Simulation summary

Formula	Space group	Method	Result
Sc$_8$Se$_3$S$_4$	#12	DFT-r2SCAN	elastic constant (C11) 200 GPa; elastic constant (C12) 33.8 GPa; elastic constant (C13) 31.8 GPa; elastic constant (C22) 193 GPa; elastic constant (C23) 33.1 GPa; elastic constant (C33) 198 GPa
CrFe6Al5	Cmmm	DFT-r2SCAN	elastic constant (C11) 257 GPa; elastic constant (C12) -26.5 GPa; elastic constant (C13) 81.7 GPa; elastic constant (C22) 258 GPa; elastic constant (C23) 84.9 GPa; elastic constant (C33) 213 GPa
La4ZnSi3	Pmm2	DFT-r2SCAN	elastic constant (C44) 34.1 GPa; elastic constant (C55) 30.1 GPa; elastic constant (C66) 60.3 GPa
Gd$_2$Cr$_2$C$_3$	#12	DFT-r2SCAN	elastic constant (C44) 49.2 GPa; elastic constant (C55) 82.1 GPa; elastic constant (C66) 89.6 GPa; elastic constant (C15) -29.9 GPa; elastic constant (C25) 11.3 GPa; elastic constant (C35) 24.3 GPa
MgNi$_7$B$_3$	#141	DFT-r2SCAN	elastic constant (C11) 337 GPa; elastic constant (C12) 158 GPa; elastic constant (C13) 159 GPa; elastic constant (C33) 358 GPa; elastic constant (C44) 80.9 GPa; elastic constant (C66) 85.9 GPa
BaAg$_2$In$_5$	#71	DFT-r2SCAN	elastic constant (C44) 20.2 GPa; elastic constant (C55) 20.5 GPa; elastic constant (C66) 29.6 GPa
Ca4SmO(BO3)3	Cm	DFT-r2SCAN	elastic constant (C46) 0.7 GPa
YbCuAl	#189	DFT-r2SCAN	elastic constant (C11) 116 GPa; elastic constant (C12) 41.0 GPa; elastic constant (C13) 60.0 GPa; elastic constant (C33) 110 GPa; elastic constant (C44) 55.4 GPa
Ba$_3$Fe$_3$NbSi$_2$O$_{14}$	#150	r2SCAN+U and HSE06	elastic constant (C11) 129 GPa; elastic constant (C12) 62.5 GPa; elastic constant (C13) 71.2 GPa; elastic constant (C33) 162 GPa; elastic constant (C44) 48.9 GPa; elastic constant (C14) 7.2 GPa
TiNb$_2$Rh$_9$	#123	DFT-r2SCAN	elastic constant (C11) 418 GPa; elastic constant (C12) 190 GPa; elastic constant (C13) 191 GPa; elastic constant (C33) 417 GPa; elastic constant (C44) 190 GPa; elastic constant (C66) 191 GPa
TiRh5As	P4/mmm	DFT-r2SCAN	elastic constant (C11) 353 GPa; elastic constant (C12) 163 GPa; elastic constant (C13) 177 GPa; elastic constant (C33) 307 GPa; elastic constant (C44) 123 GPa; elastic constant (C66) 151 GPa
CoIr$_6$Pt	#12	DFT-r2SCAN	elastic constant (C46) 8.7 GPa